Crystal & Symmetry & Method & Result \\
\hline
orthorhombic Zn3TiHf & No. 63 & r²SCAN & quadrupole coupling size (Ti) 13.2 MHz; highest NQR line (Ti) 2.73 MHz \\
monoclinic YbBO3H & No. 14 & r²SCAN & quadrupole coupling size (B) 2.49 MHz; highest NQR line (B) 1.27 MHz \\
melilite-type Be2Gd2GeO7 & - & r²SCAN & quadrupole coupling size (Be) 0.572 MHz; highest NQR line (Be) 0.306 MHz; field gradient Vzz (Ge) 0.45 ×10²¹ V/m²; field gradient's asymmetry (Ge) 0.00; quadrupole coupling size (Ge) 2.12 MHz; highest NQR line (Ge) 0.353 MHz \\
monoclinic Zn2Ru2La2C & No. 12 & r²SCAN & quadrupole coupling size (Ru) 36.8 MHz; highest NQR line (Ru) 9.92 MHz; field gradient Vzz (Zn) 4.35 ×10²¹ V/m²; field gradient's asymmetry (Zn) 0.96; quadrupole coupling size (Zn) 12.8 MHz; highest NQR line (Zn) 3.42 MHz \\